First-principles data

When monoclinic Zn3Sb2O8 (C2/c) is calculated with DFT (PBE), the cell volume is 827.8 Å³ and the number of formula units Z is 4.
We ran r2SCAN meta-GGA on Zr2OsCo (R-3m) (remark: not the ground state) and found that its cell volume (hexagonal axes, 12 atoms) is 206.1 Å³ and its volume per atom is 17.17 Å³.
We ran optB86b-vdW on trigonal Hf3C2N (P-3m1) and found that its cell volume (6 atoms) is 72.88 Å³ and its volume per atom is 12.15 Å³.
When full-Heusler Co2ZrGa (Fm-3m) is calculated with DFT (PBEsol), the cell volume is 213.7 Å³ and the number of formula units Z is 4.
We ran DFT (PBEsol) on monoclinic Mg2BeO3 (magnesium beryllium oxide) (Cc) and found that its cell volume is 239.9 Å³ and its number of atoms in the cell is 24.
When tetragonal CuZrF6 (copper zirconium fluoride) (I4/m) is calculated with r2SCAN meta-GGA, the cell volume is 252.6 Å³, the number of atoms in the cell is 16 and the volume per atom is 15.79 Å³.
When monoclinic SbTe16Se7O56 (Cm) is calculated with HSE06+D3, the cell volume (Z = 2) is 2413 Å³ and the volume per atom is 15.08 Å³.
When NaMo2O4 (P-1) is calculated with r2SCAN+rVV10, the cell volume is 168.6 Å³ and the number of atoms in the cell is 14.
When triclinic Co5Sc2O12 (cobalt scandium oxide) (P-1) is calculated with DFT (PBE), the cell volume is 200.3 Å³ and the number of formula units Z is 1.
We ran PET-OMat-S (machine-learned potential) on rhombohedral In5N3P2 (R3m) and found that its cell volume (hexagonal axes) is 596.0 Å³ and its number of atoms in the cell is 30.
We ran PET-OMat-S (machine-learned potential) on ScAlO3 (R3c) and found that its cell volume (hexagonal axes, Z = 6) is 301.1 Å³ and its volume per atom is 10.04 Å³.
We ran r2SCAN+rVV10 on orthorhombic BaSe3 (barium selenide) (Aea2) and found that its cell volume is 505.8 Å³, its number of atoms in the cell is 16 and its volume per atom is 31.61 Å³.
When tetragonal intermetallic TaW2Mo5 (P4/mmm) is calculated with MS1, the cell volume (Z = 2) is 252.6 Å³.
When tetragonal CuPdFeF6 (copper palladium iron fluoride) (P42nm) is calculated with PBE+U, the cell volume (18 atoms) is 238.0 Å³.
When tetragonal Na2CuAsS4 (I-42m) is calculated with DFT (PBEsol), the cell volume (Z = 2) is 357.7 Å³.
We ran r2SCAN+U on monoclinic Li5Fe7O12 (lithium iron oxide) (C2) and found that its cell volume is 435.8 Å³, its number of atoms in the cell is 48 and its volume per atom is 9.080 Å³.
When Ru3CuAl6 (P3m1) is calculated with DFT (PBEsol), the cell volume is 152.5 Å³ and the number of formula units Z is 1.
When rhombohedral intermetallic Ta5W3 (R32) is calculated with CHGNet 0.3.0 (machine-learned potential), the cell volume (hexagonal axes, 24 atoms) is 425.0 Å³.
When orthorhombic CmPS3 (P212121) is calculated with r2SCAN+rVV10, the cell volume (20 atoms) is 415.2 Å³.
We ran AM05 on rhombohedral Cd2PCl (R-3m) and found that its cell volume (hexagonal axes) is 263.1 Å³, its number of atoms in the cell is 12 and its volume per atom is 21.93 Å³.
We ran DFT (PBEsol) on CaCu5-type YNi5 and found that its cell volume (Z = 1) is 78.05 Å³.
We ran DFT (PBEsol) on tetragonal intermetallic HfIr5Cd4 (P4/mmm) and found that its cell volume is 164.1 Å³ and its number of formula units Z is 1.
When cubic intermetallic La4CrIn (F-43m) is calculated with DFT (PBE), the cell volume is 2999 Å³ and the number of formula units Z is 16.
We ran r2SCAN+rVV10 on tetragonal Cu3GaTe4 (copper gallium telluride) (I-42m) and found that its cell volume (16 atoms) is 410.1 Å³ and its volume per atom is 25.63 Å³.
When La6ZnIn (I4/mmm) is calculated with r2SCAN meta-GGA, the cell volume (Z = 2) is 526.6 Å³.
When tetragonal WO3 (P4/nmm) is calculated with optB88-vdW, the cell volume is 111.8 Å³ and the number of atoms in the cell is 8.
We ran r2SCAN+rVV10 on orthorhombic CrAlSe3 (chromium aluminum selenide) (Cmc21) and found that its cell volume is 448.5 Å³ and its number of atoms in the cell is 20.
We ran PBE+D3(BJ) on trigonal TiSn2Se6 (titanium tin selenide) (P-3m1) and found that its cell volume (Z = 1) is 215.1 Å³ and its volume per atom is 23.90 Å³.
When cubic Co8N (cobalt nitride) (Fm-3m) is calculated with MACE-MPA-0 (machine-learned potential), the cell volume (Z = 4) is 372.2 Å³.
When monoclinic KCl2 (potassium chloride) (C2/m) is calculated with PET-OMat-S (machine-learned potential), the cell volume (Z = 4) is 404.6 Å³.
When trigonal Hg2TeSe (P3m1) is calculated with Stillinger-Weber (force field), the cell volume is 123.3 Å³ and the number of formula units Z is 1.
We ran vdW-DF-cx on kagome Fe3Sn2 (R-3m) and found that its cell volume (hexagonal axes, 30 atoms) is 466.8 Å³.